{"compound": "Cu3Co4Si", "space_group": "I4/mmm", "method": "r²SCAN-L", "remark": "doubtful: it relaxed to a cell whose proportions differ from the given one's by over 8%", "unit cell volume [Å³]": 176.0, "number of formula units Z": 2, "volume per atom [Å³]": 11.00}
{"compound": "SrTiIrAl", "space_group": "F-43m", "method": "HSE06 hybrid DFT", "conventional cell volume (Z = 4) [Å³]": 287.2, "volume per atom [Å³]": 17.95}
{"compound": "TaSbO5", "space_group": "Cmmm", "method": "DFT (PBE)", "unit cell volume (28 atoms) [Å³]": 532.4}
{"compound": "Ti2GeSi3", "space_group": "C2", "method": "DFT-LDA", "cell volume V (12 atoms) [Å³]": 168.1, "volume per atom [Å³]": 14.01}
{"compound": "In2ScAlN4", "space_group": "I-42m", "method": "PET-MAD-S 1.6 (machine-learned potential)", "unit cell volume [Å³]": 222.4, "number of atoms in the cell": 16}
{"compound": "KYS2", "space_group": "R-3m", "method": "r2SCAN meta-GGA", "cell volume (hexagonal axes) [Å³]": 310.6, "number of formula units Z": 3, "volume per atom [Å³]": 25.88}
{"compound": "BeMg3Se2Te2", "space_group": "Pmm2", "method": "PET-OMat-S+D3(BJ) (machine-learned potential)", "conventional cell volume [Å³]": 212.0, "number of formula units Z": 1}
{"compound": "MoC2", "space_group": "P6_222", "method": "r2SCAN meta-GGA", "conventional cell volume (Z = 3) [Å³]": 78.84, "volume per atom [Å³]": 8.760}
{"compound": "MgGaAlSnAs4", "space_group": "I-4", "method": "r²SCAN+rVV10", "cell volume [Å³]": 397.0, "number of formula units Z": 2}
{"compound": "ReO3", "space_group": "P6_322", "method": "r2SCAN meta-GGA", "cell volume [Å³]": 90.48, "number of formula units Z": 2}
{"compound": "Ta2NbWMo2", "space_group": "Cmmm", "method": "MACE-MPA-0 (machine-learned potential)", "volume of the unit cell [Å³]": 203.7, "number of formula units Z": 2}
{"compound": "CaIrO4", "space_group": "P2/c", "method": "r2SCAN meta-GGA", "unit cell volume (Z = 2) [Å³]": 153.6, "volume per atom [Å³]": 12.80}
{"compound": "SrCaW2S6", "space_group": "P4/mmm", "method": "DFT (PBEsol)", "conventional cell volume [Å³]": 206.8, "number of formula units Z": 1}
{"compound": "Pd9AuAl2", "space_group": "P4/mmm", "method": "r2SCAN meta-GGA", "conventional cell volume [Å³]": 178.2, "number of formula units Z": 1}
{"compound": "TlNd4Te3", "space_group": "I4/mmm", "method": "r²SCAN+rVV10", "unit cell volume (Z = 2) [Å³]": 509.6}
{"compound": "CaLa2Cd3", "space_group": "P4/mmm", "method": "HISS", "unit cell volume [Å³]": 182.5, "number of atoms in the cell": 6, "volume per atom [Å³]": 30.42}
{"compound": "Hf3SSe4Te", "space_group": "P3m1", "method": "PBE+D3(BJ)", "conventional cell volume [Å³]": 220.4, "number of formula units Z": 1}
{"compound": "Ga2Sn3", "space_group": "I4/mmm", "method": "r2SCAN meta-GGA", "conventional cell volume [Å³]": 236.7, "number of formula units Z": 2}
{"compound": "Cd4ZnSe5", "space_group": "I-4m2", "method": "HSE06 hybrid DFT", "cell volume [Å³]": 554.9, "number of formula units Z": 2, "volume per atom [Å³]": 27.75}
{"compound": "Fe6CoPtPd2Ni2", "space_group": "Cm", "method": "EAM (force field)", "unit cell volume (Z = 2) [Å³]": 293.7, "volume per atom [Å³]": 12.24}
{"compound": "LiGaC", "space_group": "F-43m", "method": "WC", "volume of the unit cell [Å³]": 124.3, "number of formula units Z": 4, "volume per atom [Å³]": 10.36}
{"compound": "Ag2CoAl", "space_group": "P3m1", "method": "PET-OMat-S (machine-learned potential)", "cell volume V [Å³]": 61.44, "number of formula units Z": 1}
{"compound": "FeCr2Se4", "space_group": "C2/m", "method": "r2SCAN meta-GGA", "conventional cell volume [Å³]": 272.0, "number of formula units Z": 2}
{"compound": "Sb2S3", "space_group": "R-3m", "method": "r²SCAN+D4", "volume of the unit cell (hexagonal axes, Z = 3) [Å³]": 366.0, "volume per atom [Å³]": 24.40}
{"compound": "CaBiIn2O6", "space_group": "R3", "method": "r2SCAN meta-GGA", "unit cell volume (hexagonal axes, 30 atoms) [Å³]": 413.4}
{"compound": "TiRuRhAl", "space_group": "F-43m", "method": "DFT-LDA", "conventional cell volume (Z = 4) [Å³]": 214.3}
{"compound": "Ni2CuZn", "space_group": "Fm-3m", "method": "DFT-LDA", "unit cell volume (Z = 4) [Å³]": 172.2}
{"compound": "full-Heusler ScPd2Sn", "method": "AM05", "volume of the conventional unit cell (16 atoms) [Å³]": 273.3}
{"compound": "SrLaScO4", "space_group": "I4mm", "method": "r2SCAN meta-GGA", "cell volume V (Z = 2) [Å³]": 204.3}
{"compound": "MgZr2Au3", "space_group": "P4/mmm", "method": "mBEEF", "volume of the conventional unit cell [Å³]": 110.8, "number of formula units Z": 1}
{"compound": "Ta4CdC2As", "space_group": "P-6m2", "method": "DFT (PBEsol)", "unit cell volume [Å³]": 117.2, "number of atoms in the cell": 8, "volume per atom [Å³]": 14.65}
{"compound": "Au5Sn4Bi", "space_group": "P3m1", "method": "PET-OMAD-S (machine-learned potential)", "cell volume [Å³]": 234.7, "number of atoms in the cell": 10}